r²SCAN run on In4AlBP2Bi4 [C222], 1 + 1 superlattice finished: formation energy = 0.07 eV atom⁻¹
r²SCAN run on hexagonal Ga3CoLa8 [P63mc] finished: formation energy = -0.39 eV atom⁻¹
r²SCAN run on trigonal Mg4Bi2O9 [P-3c1] finished: formation energy = -2.04 eV atom⁻¹
r²SCAN run on rhombohedral zirconium sulfocarbide (Zr2CS) [R3m] finished: formation energy = -1.53 eV atom⁻¹
r²SCAN run on NbVMn2 [P4/mmm] finished: formation energy = -0.04 eV atom⁻¹
rev-vdW-DF2 run on SiP2O7 [Pa-3] finished: formation energy = -2.34 eV atom⁻¹
r²SCAN run on tetragonal Zn4MoTi5 [P4/mmm] finished: formation energy = -0.23 eV atom⁻¹
r²SCAN run on cubic AlRhNiSc [F-43m] finished: formation energy = -0.84 eV atom⁻¹
LDA run on In3Al4P4As3 [R3m] finished: formation energy = -0.38 eV atom⁻¹
r²SCAN+rVV10 run on monoclinic Sn2AgBrCl4 [C2/m] finished: formation energy = -0.99 eV atom⁻¹
HSE06 run on Hf2GaN [P63/mmc] finished: formation energy = -1.18 eV atom⁻¹
r²SCAN run on tetragonal Ca2MgNBi [P4/mmm] finished: formation energy = -1.03 eV atom⁻¹
PBEsol run on monoclinic Al8Rh3Ir3 [Pm] finished: formation energy = -0.83 eV atom⁻¹
r²SCAN run on hexagonal Ir19Y5Si12 [P-62m] finished: formation energy = -1.04 eV atom⁻¹
r²SCAN run on RbNa2PdO2 [Pnnm] finished: formation energy = -1.06 eV atom⁻¹
r²SCAN+rVV10 run on orthorhombic ZnLi2I3Br [Pmn21] finished: formation energy = -1.15 eV atom⁻¹